First-principles data

Formula, Symmetry, Theory, Mean imaginary part of the interband dielectric function from 800 to 2500 nm
ZrHfC, "P3m1, #156", r2SCAN, 23
La8Sb4AsTe3, "R-3m, #166", r2SCAN+rVV10, 0.92
Au4BaSi, "Cmcm, #63", r2SCAN, 46
Ba2Sb3, "Immm, #71", r2SCAN+rVV10, 12
Sc3SbTe2, "C2/c, #15", r2SCAN+rVV10, 5.3
ZnIr4Ti5, "P4/mmm, #123", r2SCAN, 34
Bi2ZnPd7As2, "C2/m, #12", r2SCAN, 52
SnNiP, "P21/c, #14", r2SCAN, 29
PdCaSrSi3, "Fmmm, #69", r2SCAN, 18
Hf2Ni2Ga, P4/mbm, r2SCAN, 35
NiFe3Ti4, "Pmmm, #47", r2SCAN, 28
Pd12CuAl3, P4/mmm, r2SCAN, 50
VTi6Te2, "P-62m, #189", r2SCAN, 43
Ta2TiSi, "Cmcm, #63", r2SCAN, 40
AlTa3, "Cmcm, #63", r2SCAN, 47
CuUAsN, "P4/nmm, #129", r2SCAN, 21
Bi4Rh6Ca, "P-6m2, #187", r2SCAN, 31
InZnMg2, "P4/mmm, #123", r2SCAN, 21
InCu2Pd6, "C2/m, #12", r2SCAN, 54
RuB, Immm, r2SCAN, 14
RhCr5, "Cmmm, #65", r2SCAN, 32
CoYSi3, "I4mm, #107", r2SCAN, 31
Ta2BC, "Cmcm, #63", r2SCAN, 24
AgPd5La6, "Immm, #71", r2SCAN, 11
CaPd6Ga4, P-6m2, r2SCAN, 43
ZnZrGe, "P4/nmm, #129", r2SCAN, 32
AgCu5Pt4, "Pmmm, #47", r2SCAN, 31
SnMnFe2, "I4mm, #107", r2SCAN, 38
NiTa4Ge, "P4/mcc, #124", r2SCAN, 37
AlAg7, "P4/mmm, #123", r2SCAN, 24
Pd8PtIn2, C2/m, r2SCAN, 47
InZnRh4Sc2, "P4/mmm, #123", r2SCAN, 35